Calculated properties

* NdYGaAlO6 [P-1]: DFT-r2SCAN (remark: 4f moments left out) total magnetic moment per formula unit 0.00 μB
* MnFeIn4O8 [F-43m]: DFT-PBEsol (remark: not the ground state) magnetic moment 9.15 μB/formula unit
* GdTiO3 [Pm-3m]: DFT-PBEsol (remark: another spin order may be lower) magnetic moment 6.54 μB per formula unit
* PbTaSe2 [P-6m2]: MS2 net magnetic moment 0.00 μB per formula unit
* Si2O3I2 [C2]: r²SCAN+rVV10 total magnetic moment 0.00 μB/formula unit
* SrAmVO4 [I4mm]: r²SCAN+U magnetic moment 8.00 μB/formula unit
* Mg2FeBr6 [Fm-3m]: DFT (LDA) (remark: another spin order may be lower) magnetic moment 3.83 μB/formula unit
* La2Ru3Co [R-3m]: BLYP magnetic moment per formula unit 0.75 μB